Computed values

junction between La₀.₅Y₀.₅LuO₃ and PbZr₀.₂₅Sn₀.₇₅O₃ grown on PbZr₀.₂₅Sn₀.₇₅O₃(001) by a dielectric-dependent hybrid with spin–orbit coupling → calculated band gap Eg of the first layer 6.428 eV, calculated band gap Eg of the second layer 3.789 eV